hybrid DFT (HSE06) run on alpha-Al2O3 (R-3c), Zn on Al's site (remark: further charges may be stable) finished: zero-phonon line for electron capture in charge state 0 = 7.03 eV, lattice relaxation energy for electron capture by the 0 charge state = 0.81 eV, mean phonon energy ħω for electron capture at q = 0 = 85 meV, lower bound to the Huang-Rhys S factor for electron capture at a centre in charge state 0 = 9.5, classical electron capture barrier for charge state 0 = 11.89 eV, emission maximum assuming radiative electron capture by a center of charge 0 = 6.22 eV
r2SCAN with HSE06 band edges run on Sc3InS6 (R3), vacant sulfur site, site 9b at 0.0 0.69 0.6 (remark: further charges may be stable) finished: ZPL (h⁺ capture at q = 0) = 1.37 eV, classical NMP hole-capture barrier (initial charge state 0) = 0.01 eV
r2SCAN with HSE06 band edges run on SrTaF7 (P21/m), substitutional lithium impurity at the strontium site (remark: further charges may be stable) finished: zero-phonon line for electron capture in charge state 0 = 5.16 eV, lattice relaxation energy for electron capture by the 0 charge state = 3.31 eV, mean phonon energy ħω for electron capture at q = 0 = 25 meV, lower bound to the Huang-Rhys S factor for electron capture at a centre in charge state 0 = 133.2, classical electron capture barrier for charge state 0 = 0.26 eV, emission maximum assuming radiative electron capture by a center of charge 0 = 1.85 eV
r2SCAN+rVV10 with HSE06 band edges run on silicon diselenide (SiSe2) (P21/c), substitutional bromine impurity at the selenium site, site 4e at 0.49 0.19 0.73 finished: ZPL (h⁺ capture at q = 0) = 1.95 eV, lattice relaxation energy for hole capture by the 0 charge state = 0.90 eV, average phonon energy ⟨ħω⟩ for hole trapping at a defect of charge 0 = 22 meV, Huang–Rhys factor S (lower bound, hole capture, q = 0) = 41.5, classical NMP hole-capture barrier (initial charge state 0) = 0.31 eV, photoluminescence peak energy for radiative recombination of a valence-band hole with the defect in charge state 0 = 1.05 eV
r2SCAN+rVV10 with HSE06 band edges run on InSbS3 (Pnma), interstitial H finished: ZPL (h⁺ capture at q = -1) = 1.68 eV, lattice relaxation energy for hole capture by the -1 charge state = 1.32 eV
r2SCAN with HSE06 band edges run on zinc tetraphosphide (ZnP4) (P41212), substitutional selenium impurity at the phosphorus site, site 8b at 0.01 0.9 0.13 (remark: further charges may be stable) finished: ZPL (h⁺ capture at q = -1) = 1.05 eV, lattice relaxation energy for hole capture by the -1 charge state = 0.40 eV, average phonon energy ⟨ħω⟩ for hole trapping at a defect of charge -1 = 23 meV, Huang–Rhys factor S (lower bound, hole capture, q = -1) = 16.9, classical NMP hole-capture barrier (initial charge state -1) = 0.27 eV, photoluminescence peak energy for radiative recombination of a valence-band hole with the defect in charge state -1 = 0.65 eV
r2SCAN+rVV10 with HSE06 band edges run on ordered GeSe0.75S0.25 (P-1), substitutional hafnium impurity at the germanium site, site 2i at 0.24 0.62 0.62 (remark: further charges may be stable) finished: ZPL (h⁺ capture at q = +1) = 0.73 eV, lattice relaxation energy for hole capture by the +1 charge state = 0.16 eV, average phonon energy ⟨ħω⟩ for hole trapping at a defect of charge +1 = 28 meV, classical NMP hole-capture barrier (initial charge state +1) = 0.49 eV, photoluminescence peak energy for radiative recombination of a valence-band hole with the defect in charge state +1 = 0.57 eV, FWHM at room temperature of the luminescence from hole capture by a centre of charge +1 = 0.23 eV
r2SCAN with HSE06 band edges run on barium copper sulfur fluoride (BaCuSF) (P4/nmm), vacant fluorine site finished: ZPL (h⁺ capture at q = 0) = 1.96 eV, lattice relaxation energy for hole capture by the 0 charge state = 0.63 eV, average phonon energy ⟨ħω⟩ for hole trapping at a defect of charge 0 = 22 meV, Huang–Rhys factor S (lower bound, hole capture, q = 0) = 29.0, classical NMP hole-capture barrier (initial charge state 0) = 0.71 eV, photoluminescence peak energy for radiative recombination of a valence-band hole with the defect in charge state 0 = 1.34 eV
r2SCAN with HSE06 band edges run on BaSi7P10 (P1), substitutional manganese impurity at the silicon site, site 1a at 0.41 0.3 0.74 (remark: further charges may be stable) finished: zero-phonon line for electron capture in charge state +2 = 0.94 eV, lattice relaxation energy for electron capture by the +2 charge state = 0.57 eV, mean phonon energy ħω for electron capture at q = +2 = 24 meV, lower bound to the Huang-Rhys S factor for electron capture at a centre in charge state +2 = 23.8, classical electron capture barrier for charge state +2 = 0.06 eV
r2SCAN with HSE06 band edges run on ZnBe2S3 (Fdd2), substitutional promethium impurity at the zinc site (remark: further charges may be stable) finished: ZPL (h⁺ capture at q = 0) = 3.21 eV, lattice relaxation energy for hole capture by the 0 charge state = 0.32 eV, average phonon energy ⟨ħω⟩ for hole trapping at a defect of charge 0 = 42 meV, classical NMP hole-capture barrier (initial charge state 0) = 6.51 eV, photoluminescence peak energy for radiative recombination of a valence-band hole with the defect in charge state 0 = 2.89 eV, FWHM at room temperature of the luminescence from hole capture by a centre of charge 0 = 0.33 eV
r2SCAN with HSE06 band edges run on V2O3(SeO4)2 (C2/c), substitutional titanium impurity at the vanadium site (remark: further charges may be stable) finished: ZPL (h⁺ capture at q = -1) = 1.90 eV, lattice relaxation energy for hole capture by the -1 charge state = 1.02 eV, classical NMP hole-capture barrier (initial charge state -1) = 0.19 eV, photoluminescence peak energy for radiative recombination of a valence-band hole with the defect in charge state -1 = 0.88 eV
r2SCAN+rVV10 with HSE06 band edges run on elpasolite Cs2NaErCl6, erbium on the sodium site finished: ZPL (h⁺ capture at q = +1) = 5.00 eV, lattice relaxation energy for hole capture by the +1 charge state = 0.64 eV, average phonon energy ⟨ħω⟩ for hole trapping at a defect of charge +1 = 33 meV, Huang–Rhys factor S (lower bound, hole capture, q = +1) = 19.7, classical NMP hole-capture barrier (initial charge state +1) = 7.35 eV, photoluminescence peak energy for radiative recombination of a valence-band hole with the defect in charge state +1 = 4.35 eV
r2SCAN+rVV10 with HSE06 band edges run on ordered In0.75Al0.25Sb (P-43m), antimony on the indium site (remark: further charges may be stable) finished: zero-phonon line for electron capture in charge state +2 = 0.54 eV, lattice relaxation energy for electron capture by the +2 charge state = 0.11 eV, mean phonon energy ħω for electron capture at q = +2 = 19 meV, lower bound to the Huang-Rhys S factor for electron capture at a centre in charge state +2 = 5.5, classical electron capture barrier for charge state +2 = 0.44 eV, emission maximum assuming radiative electron capture by a center of charge +2 = 0.44 eV
r2SCAN with HSE06 band edges run on monoclinic yttrium niobate, native oxygen interstitial finished: zero-phonon line for electron capture in charge state -1 = 2.71 eV, lattice relaxation energy for electron capture by the -1 charge state = 1.67 eV, emission maximum assuming radiative electron capture by a center of charge -1 = 1.04 eV, PL band width W(300 K) for electron capture by the -1 state = 0.82 eV
r2SCAN with HSE06 band edges run on Ge3O4 (P42/mbc), substitutional chlorine impurity at the oxygen site, site 8g at 0.33 0.83 0.25 finished: ZPL (h⁺ capture at q = 0) = 2.23 eV, lattice relaxation energy for hole capture by the 0 charge state = 0.70 eV, average phonon energy ⟨ħω⟩ for hole trapping at a defect of charge 0 = 40 meV, Huang–Rhys factor S (lower bound, hole capture, q = 0) = 17.3, classical NMP hole-capture barrier (initial charge state 0) = 0.85 eV, photoluminescence peak energy for radiative recombination of a valence-band hole with the defect in charge state 0 = 1.53 eV
r2SCAN with HSE06 band edges run on MgBeSn2P4 (I-4), hydrogen interstitial finished: ZPL (h⁺ capture at q = -1) = 0.97 eV, lattice relaxation energy for hole capture by the -1 charge state = 0.34 eV, average phonon energy ⟨ħω⟩ for hole trapping at a defect of charge -1 = 31 meV, Huang–Rhys factor S (lower bound, hole capture, q = -1) = 10.9, classical NMP hole-capture barrier (initial charge state -1) = 0.30 eV, photoluminescence peak energy for radiative recombination of a valence-band hole with the defect in charge state -1 = 0.63 eV